Computed values

We ran r²SCAN with HSE06 band edges on a europium substitutional on zinc in Mg2ZnP2 (P3m1) and found that its zero phonon line (electron capture at charge +1) is 1.14 eV, its relaxation energy (electron capture at charge +1) is 0.15 eV, its emission peak if radiative (electron capture at charge +1) is 0.99 eV and its emission width at 300 K (electron capture at charge +1) is 0.21 eV.
We ran r²SCAN with HSE06 band edges on a fluorine interstitial defect in HfSiO4 (I4_1/amd) (remark: further charges may be stable) and found that its zero phonon line (electron capture at charge 0) is 4.89 eV, its relaxation energy (electron capture at charge 0) is 1.96 eV, its mean phonon energy (electron capture at charge 0) is 74 meV, its lower bound on the Huang Rhys factor (electron capture at charge 0) is 26.4, its classical barrier to nonradiative capture (electron capture at charge 0) is 1.09 eV and its emission peak if radiative (electron capture at charge 0) is 2.93 eV.
We ran DFT-HSE06 on a cobalt substitutional on lanthanum in hexagonal La2O3 (P-3m1) and found that its zero phonon line (electron capture at charge 0) is 3.25 eV, its relaxation energy (electron capture at charge 0) is 1.23 eV, its mean phonon energy (electron capture at charge 0) is 69 meV, its lower bound on the Huang Rhys factor (electron capture at charge 0) is 17.7, its classical barrier to nonradiative capture (electron capture at charge 0) is 0.84 eV and its emission peak if radiative (electron capture at charge 0) is 2.03 eV.
We ran r²SCAN with HSE06 band edges on a scandium interstitial in Sc4C3 (I-43d) (remark: further charges may be stable) and found that its zero phonon line (electron capture at charge +2) is 0.60 eV, its relaxation energy (electron capture at charge +2) is 0.14 eV, its mean phonon energy (electron capture at charge +2) is 52 meV, its lower bound on the Huang Rhys factor (electron capture at charge +2) is 2.8, its classical barrier to nonradiative capture (electron capture at charge +2) is 0.36 eV and its emission peak if radiative (electron capture at charge +2) is 0.46 eV.
When a vacancy on the lithium sublattice in ferroelectric LiTaO3 (R3c) is calculated with r²SCAN with HSE06 band edges (remark: further charges may be stable), the zero phonon line (electron capture at charge 0) is 4.43 eV, the relaxation energy (electron capture at charge 0) is 1.43 eV, the mean phonon energy (electron capture at charge 0) is 53 meV, the lower bound on the Huang Rhys factor (electron capture at charge 0) is 27.1, the classical barrier to nonradiative capture (electron capture at charge 0) is 1.56 eV and the emission peak if radiative (electron capture at charge 0) is 3.00 eV.
We ran r²SCAN with HSE06 band edges on an aluminum substitutional on magnesium in Mg3WO6 (R-3) and found that its zero phonon line (hole capture at charge 0) is 3.92 eV, its relaxation energy (hole capture at charge 0) is 1.00 eV, its mean phonon energy (hole capture at charge 0) is 78 meV, its lower bound on the Huang Rhys factor (hole capture at charge 0) is 12.9, its classical barrier to nonradiative capture (hole capture at charge 0) is 2.12 eV and its emission peak if radiative (hole capture at charge 0) is 2.91 eV.
When an oxygen substitutional on chlorine in C7H6Cl2N4 (P2_1/c) (crystallographic site 4e, x/a = 0.39, y/b = 0.1, z/c = 0.78) is calculated with r²SCAN+rVV10 with HSE06 band edges, the zero phonon line (hole capture at charge -1) is 1.96 eV, the relaxation energy (hole capture at charge -1) is 0.29 eV, the mean phonon energy (hole capture at charge -1) is 115 meV, the classical barrier to nonradiative capture (hole capture at charge -1) is 2.44 eV, the emission peak if radiative (hole capture at charge -1) is 1.67 eV and the emission width at 300 K (hole capture at charge -1) is 0.43 eV.
We ran r²SCAN+rVV10 with HSE06 band edges on a nickel substitutional on zinc in cubic ZnTe and found that its zero phonon line (electron capture at charge 0) is 1.20 eV, its relaxation energy (electron capture at charge 0) is 0.18 eV, its mean phonon energy (electron capture at charge 0) is 17 meV, its lower bound on the Huang Rhys factor (electron capture at charge 0) is 10.3, its classical barrier to nonradiative capture (electron capture at charge 0) is 1.49 eV and its emission peak if radiative (electron capture at charge 0) is 1.03 eV.